First-principles data

We ran r²SCAN+rVV10 on orthorhombic GeAsSe (001) with a rhombohedral Ti₅Al₂C₃ (0001) overlayer and found that its minimum atom–atom distance between film and substrate is 2.45 Å and its interface dipole Δ is -0.109 eV.